First-principles data

| crystal | symmetry | method | remark | result |
|---|---|---|---|---|
| Ca₄SSe₃ | Cmmm | PET-OMat-S (machine-learned potential) | - | unit cell volume (16 atoms) 411.4 Å³ |
| HfZrVN3 | P3m1 | GGA-PBE | doubtful | unit cell volume 65.38 Å³; number of formula units Z 1 |
| Sn₃Au₂Ba₃ | Cmcm | GGA-PBEsol | - | unit cell volume (32 atoms) 964.8 Å³; volume per atom 30.15 Å³ |
| Zr5CuBi3 | P63/mcm | GGA-PBEsol | - | conventional cell volume (18 atoms) 382.5 Å³ |
| Co₂MoSi₃ | R3m | GGA-PBEsol | - | unit cell volume (hexagonal axes, Z = 3) 237.6 Å³ |
| MnPd2As | I4/mmm | r²SCAN | - | unit cell volume 121.3 Å³; number of formula units Z 2 |
| Cs₃AsO₄ | I-43m | r²SCAN | - | volume of the unit cell 392.8 Å³; number of atoms in the cell 16 |
| Ga₂Sr₃N₄ | Pnna | HSE06 | - | unit-cell volume (36 atoms) 579.6 Å³ |
| RbCuF3 | Pm-3m | r²SCAN | - | unit cell volume 67.55 Å³; number of atoms in the cell 5; volume per atom 13.51 Å³ |
| Al₂Pd | Fm-3m | r²SCAN | - | unit cell volume (12 atoms) 205.3 Å³ |
| Mg4SnSiO8 | P3m1 | rMS-RPBEl | - | conventional cell volume 164.4 Å³; number of atoms in the cell 14 |
| TiZr₂Mg | P4/mmm | PET-MAD-S 1.6 (machine-learned potential) | - | volume of the unit cell (Z = 1) 86.71 Å³ |
| TaMnLaSrO₆ | P2₁ | r2SCAN+U | - | conventional cell volume 265.6 Å³; number of atoms in the cell 20; volume per atom 13.28 Å³ |
| Pt5SiAs | P4/mmm | r²SCAN | - | volume of the conventional unit cell (Z = 1) 109.3 Å³ |
| AgPdZr | P6₃/mmc | PET-OMAD-S (machine-learned potential) | - | unit cell volume (6 atoms) 105.4 Å³ |
| Ni₃GeS₄ | Fmm2 | GGA-PBEsol | - | conventional cell volume (32 atoms) 522.1 Å³ |
| GaPO4 | I-4 | LDA | - | cell volume 172.6 Å³; number of formula units Z 2 |
| ReB3 | R-3m | LDA | - | unit cell volume (hexagonal axes, Z = 6) 210.7 Å³; volume per atom 8.780 Å³ |
| Sn₂InAg | P4/mmm | r2SCAN+rVV10+SOC | - | conventional cell volume (Z = 1) 95.24 Å³; volume per atom 23.81 Å³ |
| BiIn₂SbS₆ | Pmn2₁ | SOGGA | - | unit-cell volume (20 atoms) 459.4 Å³; volume per atom 22.97 Å³ |
| Sn₃Zn₄SiP₈ | C2 | PET-MAD-S 1.6 (machine-learned potential) | - | unit cell volume 694.4 Å³; number of atoms in the cell 32 |
| cubic BaCl₂ | - | PET-MAD-S 1.6 (machine-learned potential) | - | unit cell volume (12 atoms) 395.4 Å³; volume per atom 32.95 Å³ |
| LaH | R-3m | r2SCAN+rVV10 | - | cell volume (hexagonal axes) 269.4 Å³; number of formula units Z 6 |
| Mn₃LaBa₄O₁₂ | R-3m | r2SCAN+U | - | cell volume (hexagonal axes) 874.8 Å³; number of atoms in the cell 60 |